DFT results

Crystal; Functional; Result
tetragonal NbAs (001) on half-Heusler LiZnP (110); r²SCAN+rVV10; shortest nearest-neighbour distance across the interface 2.57 Å
orthorhombic Cu2SnTe3 (010) on orthorhombic SrCaSi (100); r²SCAN+rVV10; "shortest nearest-neighbour distance across the interface 2.29 Å; interface dipole 2.25 eV"